Simulation summary

Y3ScCu4Si4 (C2/m); r2SCAN meta-GGA; formation enthalpy: -0.72 eV/atom
Cu4PdPa (F-43m); r2SCAN meta-GGA; protactinium 6d occupation number per atom: 3.8; occupied Pa 6d band center relative to the Fermi level: -3.14 eV; protactinium 5f occupation number per atom: 1.6; occupied Pa 5f band center relative to the Fermi level: -1.73 eV; palladium 4d occupation number per atom: 9.2; occupied Pd 4d band center relative to the Fermi level: -3.24 eV
cubic NiAl(110)/tetragonal BaTiO3(110) junction; r2SCAN+rVV10 (remark: this method failed a lab check: work of separation); interface separation energy: 1.35 J/m2
Pt2PdY(001) surface (P4/mmm), 2 Pt termination above YPd; r2SCAN meta-GGA; vacuum work function: 5.29 eV
BiRh8La3 (R3m); r2SCAN meta-GGA; Im ε_inter at ħω = 3 eV: 18; Im ε_inter at ħω = 5 eV: 9.8
RuZr3N (Cmcm); r2SCAN meta-GGA; theoretical VBM–CBM gap: 0.00 eV
InCdHgNaTe4 (I-4); r2SCAN meta-GGA; mass per unit volume: 5.43 g/cm³; energy above the convex hull of competing phases: 28 meV atom⁻¹; cohesive energy E_c: 2.30 eV/atom
orthorhombic yttrium chromite; r2SCAN+U; per cent change in a-axis length for a unit-cell volume change of 1 per cent: 0.29; percentage b-axis strain at 1% volumetric strain: 0.35; percent change in lattice parameter c per 1% change in volume: 0.35
GaRhRuSc (F-43m); TPSS; atomic volume: 14.8 Å³/atom
TlCs2As3P4 (Cc); r2SCAN+rVV10; magnetization M: 0.00 Bohr magnetons per atom
WNiDyNaO6 (P2_1), at a temperature of 300 K; r2SCAN+U; lattice thermal conductivity κ_L of an individual 100 nm crystallite along the a axis: 2.9 W/m·K; lattice thermal conductivity along the b axis within a single 100 nm grain: 3.1 W/m·K; c-axis lattice thermal conductivity of a single 100 nm grain: 2.2 W/m·K
MoTaC (P4/nmm); r2SCAN meta-GGA; superconducting pairing gap: 2.8 meV; relative variation of the superconducting energy gap Δ: 35 %; London penetration depth λ_L: 48 nm; coherence length ξ: 18 nm; electronic specific heat coefficient γ including electron-phonon enhancement: 9.4 mJ/(K² mol of formula units); spin-summed density of states at the Fermi energy: 0.61 per eV per atom
LiCaCoF6 (C2/c); GW (G0W0@r2SCAN); theoretical direct band gap: 4.18 eV; theoretical band gap with SOC: 4.18 eV; Z(VBM): 0.70; renormalisation factor Z at the conduction-band minimum: 0.67
Ga2AgSr (R-3m); r2SCAN meta-GGA; D(E_F): 0.44 per eV per atom
C14H20AuNS (P-1); r2SCAN+rVV10; highest ν_NQR(N): 0.299 MHz; zz component of the S electric-field-gradient tensor in its principal axis system: 17.8 ×10²¹ V/m²; (V_xx − V_yy)/V_zz at the S site: 0.57
B substituting for Ge or Si at the Ge/Si(110) heterointerface, sheet concentration of 1.59×10¹⁴ atoms/cm²; r2SCAN meta-GGA; relative energy when substituting for Si in the bulk-like region of Si (main interface site = 0): 0.40 eV; ΔE vs. main interface site (Si site, atomic layer 5 of Si): 0.37 eV; substitutional impurity energy in the third atomic plane of silicon, referenced to the principal interface site: 0.28 eV; ΔE (substituting for Si in Si atomic layer 2, relative to the main interface site): 0.17 eV; energy with respect to the main interfacial site when replacing Si in the first atomic layer of silicon: 0.08 eV; energy with respect to the main interfacial site when replacing Ge in the first atomic layer of germanium: 0.06 eV